Calculated properties

MACE-MPA-0 (machine-learned potential) run on ZrSnHf2Si2O12 in C2 finished: unit cell volume (36 atoms) = 741.1 Å³
DFT (PBEsol) run on CuCNSe in Cmc21, No. 36 finished: unit cell volume = 305.6 Å³, number of atoms in the cell = 16
r2SCAN meta-GGA run on GaZn2Au6 in C2/m, No. 12 finished: unit cell volume = 301.0 Å³, number of atoms in the cell = 18
r2SCAN+rVV10 run on Sr2PtGa in R3m finished: unit cell volume (hexagonal axes) = 399.6 Å³, number of formula units Z = 3
r2SCAN meta-GGA run on Sn4Al3Y2 in Cmce, No. 64 finished: unit cell volume (36 atoms) = 843.5 Å³
DFT (PBEsol) run on YSc3Sb3Te in Amm2 finished: unit cell volume (16 atoms) = 408.4 Å³
r2SCAN meta-GGA run on TaIr5Ga2 in I4/mmm finished: unit cell volume = 229.9 Å³, number of atoms in the cell = 16
r2SCAN meta-GGA run on Hg2Mg3Se5 in R3m finished: unit cell volume (hexagonal axes) = 827.1 Å³, number of atoms in the cell = 30
r2SCAN meta-GGA run on Al2ScYN4 in P4/mmm, No. 123 finished: unit cell volume = 88.65 Å³, number of formula units Z = 1
r2SCAN+rVV10 run on C5H4N6O4 in Pca21, No. 29 finished: unit cell volume (76 atoms) = 804.1 Å³, volume per atom = 10.58 Å³
optB88-vdW run on Ge3SSe2 in I4/mmm, No. 139 finished: unit cell volume = 272.9 Å³, number of atoms in the cell = 12
Stillinger-Weber (force field) run on Zn5S2Se2Te in R3m finished: unit cell volume (hexagonal axes, 30 atoms) = 690.9 Å³
HSE06+D3(BJ) run on AgHS in Aem2, No. 39 (remark: doubtful: it relaxed to a cell whose proportions differ from the given one's by over 8%) finished: unit cell volume = 212.8 Å³, number of formula units Z = 4
r2SCAN+rVV10 run on PtCoSi in P4/nmm finished: unit cell volume = 74.77 Å³, number of formula units Z = 2
PBE+D4 run on B2AsSb in P-4m2 finished: unit cell volume = 62.98 Å³, number of formula units Z = 1, volume per atom = 15.74 Å³
r2SCAN meta-GGA run on Pt3AuAl8 in Pm-3m finished: unit cell volume = 208.8 Å³, number of atoms in the cell = 12, volume per atom = 17.40 Å³
r2SCAN+D3(BJ) run on Hf5S6Se4 in C2/m, No. 12 finished: unit cell volume = 708.6 Å³, number of atoms in the cell = 30
r2SCAN+rVV10 run on VAgCl6 in R-3, No. 148 finished: unit cell volume (hexagonal axes, 24 atoms) = 525.4 Å³
DFT (PBEsol) run on ZrTi3Fe2As3 in Amm2 finished: unit cell volume (18 atoms) = 261.9 Å³, volume per atom = 14.55 Å³
SevenNet-l3i5+D3(BJ) (machine-learned potential) run on C2H6Cd in P21/c, No. 14 finished: unit cell volume = 388.9 Å³, number of atoms in the cell = 36
r2SCAN meta-GGA run on SnLaSbO6 in P312, No. 149 finished: unit cell volume = 128.7 Å³, number of atoms in the cell = 9
HSE06 hybrid DFT run on BaV2F6 in P-31m (remark: not the ground state) finished: unit cell volume = 147.4 Å³, number of formula units Z = 1
DFT (PBEsol) run on TiSi2C3 in P3m1, No. 156 finished: unit cell volume = 64.12 Å³, number of atoms in the cell = 6
SevenNet-l3i5 (machine-learned potential) run on IrCu2NiAl4 in Pmm2 finished: unit cell volume = 104.8 Å³, number of atoms in the cell = 8, volume per atom = 13.10 Å³
AM05 run on Cu2Pt3Ca in P6/mmm, No. 191 finished: unit cell volume (6 atoms) = 99.59 Å³
r2SCAN+rVV10 run on BaBiO4B in Pnma, No. 62 finished: unit cell volume (Z = 4) = 422.0 Å³
revTPSS run on Co6NbTa in Fm-3m, No. 225 finished: unit cell volume = 372.9 Å³, number of atoms in the cell = 32
r2SCAN meta-GGA run on In2Zn2AgAu in P3m1, No. 156 finished: unit cell volume = 121.2 Å³, number of atoms in the cell = 6, volume per atom = 20.20 Å³
r2SCAN meta-GGA run on VSi in Cmmm, No. 65 finished: unit cell volume = 50.92 Å³, number of atoms in the cell = 4
DFT-LDA run on Pd5IrSi3 in I-4m2, No. 119 finished: unit cell volume (Z = 2) = 264.6 Å³
EAM (force field) run on Au finished: unit cell volume = 67.36 Å³, number of atoms in the cell = 4, volume per atom = 16.84 Å³
r2SCAN+rVV10 run on Ruddlesden-Popper CdCs2Cl4 finished: unit cell volume (14 atoms) = 461.3 Å³